- triclinic C11H8ClN5O7 (P-1): r2SCAN+rVV10 shifted to the HSE06 gap computed absorption edge offset above Eg 0.44 eV, photon energy hν at the 10 per micron onset of direct absorption 2.99 eV, direct contribution to the absorption coefficient at 589 nm 0.00 per μm, ideal solar cell efficiency η (thickness L = 0.5 μm, direct absorption) 7.1 %